Within DFT (r2SCAN), MgZn<sub>2</sub>S<sub>3</sub> (C222<sub>1</sub>) (remark: doubtful: it includes the strain energy of another functional's geometry) is found to have a ΔE vs. I-4m2 order of -0.704 meV/atom.